Calculated properties

Y2NBr2Cl [C2/m], at 600 K by r2SCAN+rVV10 → frequency below which phonons contribute 50% of κL 49 cm⁻¹, frequency below which phonons contribute 90% of κL 168 cm⁻¹
Ba₃Bi₂S₇ [No. 12] by r2SCAN+rVV10 → me* (11° from [101]) 0.49 m₀, electron m* (∥ b) 0.80 m₀, me* (10° from [101̄]) 2.1 m₀
MgIn₆WO₁₂ [No. 2] by r2SCAN+U → Mg-site Vzz -0.56 ×10²¹ V/m², electric field gradient asymmetry η at the magnesium nucleus 0.43, magnitude of CQ(Mg) 2.67 MHz, maximum magnesium nuclear quadrupole resonance (NQR) frequency 0.776 MHz, W-site Vzz -20.0 ×10²¹ V/m², electric field gradient asymmetry η at the tungsten nucleus 0.96
K₃GdAt₆ [No. 5] by r2SCAN+rVV10 → K 3p orbital occupancy per atom 6.0, occupied K 3p band centre relative to the VBM -12.87 eV, Gd 5d orbital occupancy per atom 1.8, occupied Gd 5d band centre relative to the VBM -1.74 eV, Gd 4f orbital occupancy per atom 7.1, occupied Gd 4f band centre relative to the VBM -4.76 eV